Computed values

crystal & symmetry & method & electronic permittivity in HSE06 \\
\hline
ScSb & No. 216 & HSE06, on the structure from r2SCAN+rVV10 & 7.73 \\